DFT results

[r²SCAN+SOC] GaCaSrGeN in P2_1/m, #11 (remark: The undoped crystal's own electrons and holes change the coefficient by 10 μV/K or more up to 10¹⁸ per cm³ at 300 K, up to 10¹⁹ at 600 K and up to 10²⁰ at 900 K, and the second set's often at heavier doping and lower temperature too. Those values hang on the gap, and on giving electrons and holes the same relaxation time. r2SCAN usually makes a gap too narrow. HSE06 gives these bands a gap of 0.49 eV): electrical conductivity per relaxation time σ/τ of the undoped material in its most conductive direction at 300 K = 0.22 ×10¹⁸ per Ω m s, electrical conductivity per relaxation time σ/τ of the undoped material in its most conductive direction at 600 K = 3.7 ×10¹⁸ per Ω m s, electrical conductivity per relaxation time σ/τ of the undoped material in its most conductive direction at 900 K = 12 ×10¹⁸ per Ω m s, σ_2/τ (undoped, 300 K) = 0.040 ×10¹⁸ per Ω m s, σ_2/τ (undoped, 600 K) = 0.61 ×10¹⁸ per Ω m s, σ_2/τ (undoped, 900 K) = 1.8 ×10¹⁸ per Ω m s
[HSE06+SOC] SrCuScSe3 in P21/m: electrical conductivity per relaxation time σ/τ of the undoped material in its most conductive direction at 600 K = 7.4e-05 ×10¹⁸ per Ω m s, electrical conductivity per relaxation time σ/τ of the undoped material in its most conductive direction at 900 K = 0.0074 ×10¹⁸ per Ω m s, σ_2/τ (undoped, 600 K) = 3.1e-05 ×10¹⁸ per Ω m s, σ_2/τ (undoped, 900 K) = 0.0031 ×10¹⁸ per Ω m s, intrinsic conductivity per relaxation time σ/τ at 600 K along the least conductive axis = 3.4e-06 ×10¹⁸ per Ω m s, intrinsic conductivity per relaxation time σ/τ at 900 K along the least conductive axis = 0.00032 ×10¹⁸ per Ω m s
[HSE06+SOC] Cu2MgSnS4 in I-42m: intrinsic conductivity normalised by the relaxation time τ at 900 K = 0.00078 ×10¹⁸ per Ω m s
[r²SCAN+SOC] ScCuBaTeSe2 in Cmcm, #63 (remark: The undoped crystal's own electrons and holes change the coefficient by 10 μV/K or more up to 10¹⁸ per cm³ at 600 K and up to 10¹⁹ at 900 K, and the second set's often at heavier doping and lower temperature too. Those values hang on the gap, and on giving electrons and holes the same relaxation time. r2SCAN usually makes a gap too narrow. HSE06 gives these bands a gap of 0.93 eV): intrinsic conductivity normalised by the relaxation time τ at 300 K = 0.00010 ×10¹⁸ per Ω m s, intrinsic conductivity normalised by the relaxation time τ at 600 K = 0.035 ×10¹⁸ per Ω m s, intrinsic conductivity normalised by the relaxation time τ at 900 K = 0.31 ×10¹⁸ per Ω m s
[r²SCAN+SOC] TaO2 in Pbca, #61 (remark: The undoped crystal's own electrons and holes change the coefficient by 10 μV/K or more up to 10²¹ per cm³ at 300 K, up to 10²¹ at 600 K and up to 10²¹ at 900 K, and the second set's often at heavier doping and lower temperature too. Those values, of which some even have their sign reversed, hang on the overlap, and on giving electrons and holes the same relaxation time. r2SCAN can close a real gap): intrinsic c-axis conductivity per unit relaxation time (σ_c/τ) at T = 300 K = 3.7 ×10¹⁸ per Ω m s, intrinsic c-axis conductivity per unit relaxation time (σ_c/τ) at T = 600 K = 10 ×10¹⁸ per Ω m s, intrinsic c-axis conductivity per unit relaxation time (σ_c/τ) at T = 900 K = 18 ×10¹⁸ per Ω m s
[r²SCAN+SOC] Ga4CdAs4Se in R3m, #160 (remark: The undoped crystal's own electrons and holes change the coefficient by 10 μV/K or more up to 10¹⁸ per cm³ at 900 K, and the second set's often at heavier doping and lower temperature too. Those values hang on the gap, and on giving electrons and holes the same relaxation time. r2SCAN usually makes a gap too narrow. HSE06 gives these bands a gap of 1.04 eV): intrinsic conductivity normalised by the relaxation time τ at 600 K = 0.0049 ×10¹⁸ per Ω m s, intrinsic conductivity normalised by the relaxation time τ at 900 K = 0.073 ×10¹⁸ per Ω m s
[HSE06+SOC] CuBaSb in P6_3/mmc, #194: intrinsic conductivity normalised by the relaxation time τ at 300 K = 1.6 ×10¹⁸ per Ω m s, intrinsic conductivity normalised by the relaxation time τ at 600 K = 3.6 ×10¹⁸ per Ω m s, intrinsic conductivity normalised by the relaxation time τ at 900 K = 6.2 ×10¹⁸ per Ω m s
[r²SCAN+SOC] LaOS in Cmce: intrinsic conductivity normalised by the relaxation time τ at 900 K = 0.00028 ×10¹⁸ per Ω m s